{"formula": "ErTlGeBr6", "sg": "P312", "xc": "r2SCAN+rVV10", "remark": "4f levels left out", "energy above hull [meV/atom]": 28, "density [g/cm³]": 4.96, "formation energy with spin-orbit coupling [eV/atom]": -1.312}
{"formula": "HP2-SiS2", "sg": "P21/c", "case": "electrons", "xc": "HSE06 + SOC", "Seebeck coefficient at 300 K (doping 1e+18 per cm³) [μV/K]": -538, "Seebeck coefficient at 300 K (doping 1e+19 per cm³) [μV/K]": -340, "Seebeck coefficient at 300 K (doping 1e+20 per cm³) [μV/K]": -150, "Seebeck coefficient at 300 K (doping 1e+21 per cm³) [μV/K]": -27}
{"formula": "YMoGa", "sg": "P4/nmm", "xc": "GGA-PBEsol", "lowest optical phonon at the zone centre (negative if imaginary) [cm⁻¹]": 100.4}
{"formula": "lanthanum ruthenium nickel phosphide LaRuNiP2", "sg": "I-4m2", "xc": "LDA", "density of states within about 0.2 eV of the Fermi level [states/eV per atom]": 0.813}
{"formula": "CrSnO4B", "sg": "Pnma", "xc": "r2SCAN+U", "Neel temperature [K]": 13, "mean field temperature [K]": 29, "Curie Weiss temperature [K]": -34, "magnon bandwidth [meV]": 4.5, "fastest magnon speed [km/s]": 1.9, "slowest magnon speed [km/s]": 1.1}
{"formula": "Ca-Au-In compound CaAu2In", "sg": "P63/mmc", "xc": "r²SCAN", "interband ε2 (3 eV)": 7.1, "interband ε2 (5 eV)": 5.8}
{"formula": "alpha-InI3O9", "case": "temp. 600 K", "xc": "r²SCAN", "median free path (heat carriers) [nm]": 4.8, "median speed (heat carriers) [km/s]": 1.5, "median lifetime (heat carriers) [ps]": 3.1}
{"formula": "manganese ruthenium silicide MnRuSi2", "sg": "P4/mmm", "xc": "r²SCAN", "nearest neighbours (Mn–Si) [Å]": 2.41, "nearest neighbours (Ru–Si) [Å]": 2.52}
{"formula": "SrSnS2", "sg": "Cm", "xc": "r2SCAN+rVV10", "hydrostatic bulk modulus [GPa]": 33.0}
{"formula": "strontium aluminum antimonide Sr3AlSb3", "sg": "Cmce", "xc": "r2SCAN and r2SCAN+rVV10", "highest polar longitudinal frequency [cm-1]": 308}
{"formula": "CuAl2-type NiZr2", "xc": "r²SCAN", "elastic constant (C11) [GPa]": 165, "elastic constant (C12) [GPa]": 136, "elastic constant (C13) [GPa]": 89.0, "elastic constant (C33) [GPa]": 160, "elastic constant (C44) [GPa]": 24.2, "elastic constant (C66) [GPa]": 4.9, "measured": "C11 154.77 GPa (single crystal, 293 K), C12 134 GPa (CuAl2 (C16) type), C13 85.7 GPa (single crystal, 293 K), C33 144.8 GPa (single crystal, 293 K), C44 23.99 GPa (single crystal, 293 K), C66 9.66 GPa (single crystal, 293 K)"}
{"formula": "chalcopyrite ZnGeAs2", "sg": "I-42d", "xc": "r2SCAN+rVV10", "elastic constant C33 [GPa]": 112, "elastic constant C44 [GPa]": 57.7, "elastic constant C66 [GPa]": 56.6}
{"formula": "gallium aluminum antimonide GaAl2Sb3", "sg": "Cc", "case": "missing antimony atom, lattice site 4a (0.12 0.08 0.37), growth environment most favourable for its incorporation", "xc": "r2SCAN+rVV10 with HSE06 band edges", "remark": "further charges may be stable", "formation energy with Fermi level at valence band top (charge +3) [eV]": 3.11, "formation energy with Fermi level at valence band top (charge +2) [eV]": 3.05, "formation energy with Fermi level at valence band top (charge +1) [eV]": 2.65, "formation energy with Fermi level at valence band top (charge 0) [eV]": 3.04, "formation energy with Fermi level at valence band top (charge -1) [eV]": 3.40, "formation energy with Fermi level at valence band top (charge -2) [eV]": 4.54}
{"formula": "Pd-Cu-Zn compound Pd6Cu2Zn", "sg": "Fmmm", "xc": "r²SCAN", "absorption of a small sphere in water (400 to 700 nm) [μm²/μm³]": 21, "absorption of a small sphere in water (700 to 1350 nm) [μm²/μm³]": 4.4}
{"formula": "Sc-Co-In compound Sc5CoIn2", "sg": "Pbam", "xc": "r²SCAN", "mean Bader basin volume (Sc) [Å³]": 13.8, "mean Bader basin volume (Co) [Å³]": 31.1, "mean Bader basin volume (In) [Å³]": 36.0}
{"formula": "Mg3In2Se6", "sg": "R3", "case": "(11-20) surface", "xc": "r2SCAN+rVV10", "surface energy [J/m²]": 0.54}
{"formula": "β-Ga2O3", "sg": "C2/m", "case": "Cl on O's site next to In on Ga's site", "xc": "HSE", "remark": "shallow levels aren't counted", "only stable charge [e]": 1}
{"formula": "BiScB2O6", "sg": "R-3", "case": "bismuth-site tin", "xc": "r2SCAN with HSE06 band edges", "zero phonon line (electron capture at charge 0) [eV]": 2.75, "relaxation energy (electron capture at charge 0) [eV]": 1.31, "mean phonon energy (electron capture at charge 0) [meV]": 67, "lower bound on the Huang Rhys factor (electron capture at charge 0)": 19.5, "classical barrier to nonradiative capture (electron capture at charge 0) [eV]": 0.39, "emission peak if radiative (electron capture at charge 0) [eV]": 1.44}
{"formula": "yttrium silicide Y2Si", "sg": "C2/m", "xc": "r²SCAN", "remark": "metallic, and in good metals electrons carry most of the heat", "bulk over shear modulus": 1.51, "longitudinal sound speed [km/s]": 5.15, "transverse sound speed [km/s]": 3.05, "mean sound speed [km/s]": 3.38, "Debye temperature [K]": 341, "minimum lattice thermal conductivity [W/(m K)]": 0.72}
{"formula": "tetragonal MnPt(110) with an orthorhombic Y3Ge4(001) overlayer", "xc": "r2SCAN+rVV10", "work of separation [J/m²]": 3.11, "shortest distance across [Å]": 2.55, "contact potential [eV]": -0.42}
{"formula": "WNi12Al3", "sg": "P4/mmm", "xc": "r²SCAN", "states at the Fermi level per eV per atom of its element (W 5d)": 0.43, "states at the Fermi level per eV per atom of its element (Ni 3d)": 0.38, "states at the Fermi level per eV per atom of its element (Al 3p)": 0.099}
{"formula": "lanthanum cobalt carbide La2CoC", "sg": "Immm", "xc": "r2SCAN+rVV10", "field gradient Vzz (C) [×10²¹ V/m²]": -2.75}
{"formula": "Ca-Ag-Bi compound CaAgBi", "sg": "P63mc", "case": "calcium-site lanthanum, under the most favorable growth conditions for the defect", "xc": "r2SCAN+rVV10 with HSE06 band edges", "formation energy with Fermi level in mid gap [eV]": 0.78}
{"formula": "Sr2Ca2SbAsO", "sg": "I4mm", "xc": "r2SCAN+rVV10", "rms displacement along one axis at 0 K (Sr) [Å]": 0.045, "rms displacement along one axis at 0 K (Ca) [Å]": 0.050, "rms displacement along one axis at 0 K (Sb) [Å]": 0.038, "rms displacement along one axis at 0 K (As) [Å]": 0.044, "rms displacement along one axis at 0 K (O) [Å]": 0.061}